| compound | symmetry | functional | result |
|---|---|---|---|
| scandium titanium germanide (ScTiGe) | P4/nmm, No. 129 | r2SCAN | cell volume (Z = 2) 111.0 Å³ |
| calcium titanium ruthenium oxide (Ca<sub>2</sub>TiRuO<sub>6</sub>) | Pmm2, No. 25 | MACE-MPA-0 (machine-learned potential) | cell volume (Z = 1) 120.9 Å³ |
| strontium ruthenium hydride (Sr<sub>2</sub>RuH<sub>6</sub>) | Fm-3m, No. 225 | SevenNet-0 (machine-learned potential) | cell volume (36 atoms) 443.5 Å³ |
| Cd6S5Te | P3m1 | SevenNet-l3i5 (machine-learned potential) | cell volume (12 atoms) 332.2 Å³ |